compound  symmetry  method  result
ordered Nb0.8Ta0.2N  #139  DFT-r2SCAN  conventional cell volume (20 atoms) 215.2 Å³
CaMg7V6O14  #148  r2SCAN+U  conventional cell volume (hexagonal axes, Z = 3) 831.6 Å³
Rb2SrO2  #60  DFT-HSE06  conventional cell volume (20 atoms) 486.2 Å³; volume per atom 24.31 Å³
CaMn2Sb2  #139  r2SCAN+rVV10  conventional cell volume 245.7 Å³; number of atoms in the cell 10